Calculated properties

1. B2 ZnY: r2SCAN unit cell volume 45.17 Å³, number of atoms in the cell 2, volume per atom 22.59 Å³
2. BaCuO2 (Cmcm): HSE06 cell volume V 287.7 Å³, number of atoms in the cell 16
3. Th3P2 (I41/amd): r2SCAN volume of the unit cell (Z = 8) 1144 Å³
4. Pd5Mo (Cmmm, orthorhombic): HSE06 unit-cell volume 177.6 Å³, number of formula units Z 2
5. B2 RhSc (Pm-3m, cubic): PBEsol conventional cell volume 32.37 Å³, number of atoms in the cell 2, volume per atom 16.19 Å³
6. ScCu4Al8 (I4/mmm): PET-MAD-S 1.6 (machine-learned potential) cell volume 377.5 Å³, number of formula units Z 2
7. WNbSe4 (Cm, monoclinic): rVV10 cell volume V (Z = 2) 264.8 Å³, volume per atom 22.07 Å³
8. Ga2Pd2ScLa (P-3m1, trigonal): MACE-MPA-0 (machine-learned potential) unit cell volume (Z = 1) 122.5 Å³